DFT results

According to r2SCAN+U, Na3Cu2FeO6 (C2/m) has a shear modulus of 58 GPa and a Young's modulus of 144 GPa.

According to r²SCAN, TiTaPd2 (P4/mmm) has a shear modulus of 72.7 GPa, a Young's modulus of 194 GPa, a Poisson ratio of 0.33, a density of 11.7 g/cm³, a hydrostatic bulk modulus of 193 GPa and a universal anisotropy index of 2.1.

According to r²SCAN, Ti2WC3 (P-3m1) has a shear modulus of 220 GPa and a Young's modulus of 532 GPa.

At the r²SCAN level, SrCaAgSi3 (No. 69) shows a shear modulus of 46.9 GPa, a Young's modulus of 113 GPa, a Poisson ratio of 0.21, a density of 3.89 g/cm³, a hydrostatic bulk modulus of 61.7 GPa and a universal anisotropy index of 0.76.

According to r²SCAN, La2Rh5Cu5 (No. 47) has a shear modulus of 59.9 GPa, a Young's modulus of 159 GPa, a Poisson ratio of 0.33, a density of 9.45 g/cm³, a hydrostatic bulk modulus of 151 GPa and a universal anisotropy index of 0.17.

At the r²SCAN level, SrPdZn2 (No. 63) shows a shear modulus of 18.5 GPa, a Young's modulus of 49.0 GPa, a Poisson ratio of 0.32, a density of 6.26 g/cm³, a hydrostatic bulk modulus of 44.6 GPa and a universal anisotropy index of 0.41.

At the r²SCAN level, TaH2 (Fm-3m) shows a shear modulus of 77.2 GPa, a Young's modulus of 206 GPa, a Poisson ratio of 0.34, a density of 13.2 g/cm³, a hydrostatic bulk modulus of 209 GPa and a universal anisotropy index of 0.09.

At the r²SCAN level, MnPd7As2 (No. 139) shows a shear modulus of 46.7 GPa, a Young's modulus of 127 GPa, a Poisson ratio of 0.36, a density of 9.87 g/cm³, a hydrostatic bulk modulus of 155 GPa and a universal anisotropy index of 0.39.

At the r²SCAN level, Zr6PdPt (No. 139) shows a shear modulus of 49.5 GPa, a Young's modulus of 131 GPa, a Poisson ratio of 0.32, a density of 8.52 g/cm³, a hydrostatic bulk modulus of 118 GPa and a universal anisotropy index of 0.84.

At the r²SCAN level, Sc4SiPSe2 (P2/m) shows a shear modulus of 59.5 GPa, a Young's modulus of 146 GPa, a Poisson ratio of 0.22, a density of 4.09 g/cm³, a hydrostatic bulk modulus of 87.5 GPa and a universal anisotropy index of 0.33.

At the r2SCAN+U level, LuWO4 (No. 13) shows a shear modulus of 75 GPa and a Young's modulus of 198 GPa.

At the r2SCAN+U+rVV10 level, Mn(H2PO4)2·2H2O (P21/c) shows a shear modulus of 23.5 GPa, a Young's modulus of 60.8 GPa, a Poisson ratio of 0.29, a density of 2.47 g/cm³, a hydrostatic bulk modulus of 42.7 GPa and a universal anisotropy index of 0.90. Experiment gives Mn(H2PO4)2·2H2O (P21/c) a density of 2.4 g/cm³.

At the GGA-PBEsol level, Cr5B3 (No. 140) shows a shear modulus of 212 GPa and a Young's modulus of 519 GPa.

At the r²SCAN level, YNiGa2 (Cmcm) shows a shear modulus of 55.6 GPa, a Young's modulus of 141 GPa, a Poisson ratio of 0.27, a density of 6.95 g/cm³, a hydrostatic bulk modulus of 96.6 GPa and a universal anisotropy index of 0.74.

At the r²SCAN level, TcSi (P213) shows a shear modulus of 108 GPa and a Young's modulus of 282 GPa.

At the r²SCAN level, Pd5SnP (No. 123) shows a shear modulus of 44 GPa and a Young's modulus of 122 GPa.

According to r²SCAN, AgCuS (silver copper sulfide) (No. 62) has a shear modulus of 17.9 GPa, a Young's modulus of 47.9 GPa, a Poisson ratio of 0.33, a density of 6.33 g/cm³, a hydrostatic bulk modulus of 41.2 GPa and a universal anisotropy index of 1.8. In experiments on AgCuS (stromeyerite, Cmcm), the density is 6.194 g/cm³ (X-ray density).

According to r²SCAN, Ir2O2F3 (No. 15) has a shear modulus of 54.4 GPa, a Young's modulus of 145 GPa, a Poisson ratio of 0.33, a density of 9.91 g/cm³, a hydrostatic bulk modulus of 143 GPa and a universal anisotropy index of 1.9.

According to r2SCAN+rVV10, La2AlTe (No. 63) has a shear modulus of 30 GPa and a Young's modulus of 76 GPa.

According to r2SCAN+rVV10, α-vanadium pentoxide (No. 59) has a shear modulus of 39.8 GPa, a Young's modulus of 102 GPa, a Poisson ratio of 0.29, a density of 3.50 g/cm³, a hydrostatic bulk modulus of 47.7 GPa and a universal anisotropy index of 2.9. Measurements on it find a density of 3.36 g/cm³ (orthorhombic) and a bulk modulus of 50 GPa.

According to r2SCAN+rVV10, Y2GeSe (No. 166) has a shear modulus of 47.8 GPa, a Young's modulus of 118 GPa, a Poisson ratio of 0.23, a density of 5.51 g/cm³, a hydrostatic bulk modulus of 72.5 GPa and a universal anisotropy index of 0.59.

According to r²SCAN, YRuRhB2 (No. 119) has a shear modulus of 83.0 GPa, a Young's modulus of 205 GPa, a Poisson ratio of 0.23, a density of 7.37 g/cm³, a hydrostatic bulk modulus of 120 GPa and a universal anisotropy index of 1.6.

At the r²SCAN level, Zr2TaSi2 (No. 127) shows a shear modulus of 116 GPa, a Young's modulus of 282 GPa, a Poisson ratio of 0.22, a density of 7.91 g/cm³, a hydrostatic bulk modulus of 164 GPa and a universal anisotropy index of 0.20.

According to r²SCAN, PrC6N9 (No. 63) has a shear modulus of 15.1 GPa, a Young's modulus of 39.1 GPa, a Poisson ratio of 0.30, a density of 2.38 g/cm³, a hydrostatic bulk modulus of 22.3 GPa and a universal anisotropy index of 3.0.

According to r2SCAN+rVV10, chalcopyrite lithium thioindate (No. 122) (no spin) has a shear modulus of 17.5 GPa and a Young's modulus of 46.1 GPa.

At the r²SCAN level, CaZn3Al2 (No. 63) shows a shear modulus of 30.9 GPa, a Young's modulus of 80.0 GPa, a Poisson ratio of 0.30, a density of 4.35 g/cm³, a hydrostatic bulk modulus of 65.2 GPa and a universal anisotropy index of 1.3.

According to r2SCAN+rVV10, Tm2Te3 (thulium(III) telluride) (No. 70) has a shear modulus of 26.1 GPa, a Young's modulus of 63.9 GPa, a Poisson ratio of 0.22, a density of 7.25 g/cm³, a hydrostatic bulk modulus of 38.4 GPa and a universal anisotropy index of 0.26.

According to GGA-PBEsol, TiV5C4 (No. 12) has a shear modulus of 122 GPa and a Young's modulus of 312 GPa.

At the r²SCAN level, KGaAs2O7 (No. 2) shows a shear modulus of 37.8 GPa, a Young's modulus of 92.0 GPa, a Poisson ratio of 0.22, a density of 4.03 g/cm³, a hydrostatic bulk modulus of 50.1 GPa and a universal anisotropy index of 0.72. Experimentally, it has a density of 4.065 g/cm³ (triclinic, calculated from X-ray cell).

According to r2SCAN+rVV10, ScAl2B6 (P6/mmm) has a shear modulus of 112 GPa and a Young's modulus of 283 GPa.

At the r²SCAN level, MgRuTaO6 (No. 102) shows a shear modulus of 94.2 GPa, a Young's modulus of 244 GPa, a Poisson ratio of 0.29, a density of 6.72 g/cm³, a hydrostatic bulk modulus of 194 GPa and a universal anisotropy index of 1.8.

At the r2SCAN+rVV10 level, LiGaGe-type lithium zinc antimonide shows a shear modulus of 33 GPa and a Young's modulus of 81 GPa.